formula	symmetry	theory	interband contribution to ε_2 at 3 eV	interband contribution to ε_2 at 5 eV
CaPdSn3	I4mm	r2SCAN	14	6.0